Calculated properties

Crystal & Symmetry & System & Method & Result & lab value \\
\hline
GaBP2 & P3m1 & +2.4% biaxial strain in the (0001) plane & DFT (PBEsol) & lattice constant a 3.572 Å; lattice constant c 5.872 Å; density 3.647 g/cm³; mean distance to the nearest neighbour 2.094 Å; shortest distance from P to its first shell of neighbours 1.978 Å; longest distance from P to its first shell of neighbours 2.339 Å & - \\
rock-salt cadmium telluride & Fm-3m, No. 225 & - & DFT-LDA & lattice constant a 5.945 Å; density 7.587 g/cm³; mean distance to the nearest neighbour 2.973 Å; mean distance from Cd to its 6 nearest neighbours 2.973 Å & CdTe (F-43m): density = 5.85 g/cm³ (polycrystal, hot-pressed) \\